r²SCAN run on InTa2S4 (Imm2) finished: elastic constant (C11) = 165 GPa, elastic constant (C12) = 12.4 GPa, elastic constant (C13) = 46.1 GPa, elastic constant (C22) = 72.8 GPa, elastic constant (C23) = 10.6 GPa, elastic constant (C33) = 163 GPa
r²SCAN run on Sc4Ni5Al (P4/mmm) finished: plasma frequency = 5.08 eV, rms Fermi velocity = 4.94 ×10⁵ m/s, resistivity times mean free path = 9.94 ×10⁻¹⁶ Ω m², lowest plasma frequency = 3.38 eV, highest plasma frequency = 5.74 eV, resistivity times mean free path along best axis = 8.22 ×10⁻¹⁶ Ω m²